Calculated properties

CuHfSn (space group P63mc, hexagonal) / r²SCAN / phonon energy at 50% accumulation of the 77 K electrical resistivity: 11 meV
AlLuNi (space group P-62m, hexagonal) / r²SCAN / phonon energy at 50% accumulation of the 77 K electrical resistivity: 11 meV
H2Ni2Th (space group P6/mmm, hexagonal) / PBEsol+SOC / phonon energy at 50% accumulation of the 77 K electrical resistivity: 9.8 meV
BaGaMg2Si (space group I4mm, tetragonal) / r²SCAN / phonon energy at 50% accumulation of the 77 K electrical resistivity: 12 meV
AgCu4Ho (space group F-43m, cubic) / r²SCAN / phonon energy at 50% accumulation of the 77 K electrical resistivity: 14 meV
AgPd2Pt (space group Cmmm, orthorhombic) / PBEsol+SOC / phonon energy at 50% accumulation of the 77 K electrical resistivity: 13 meV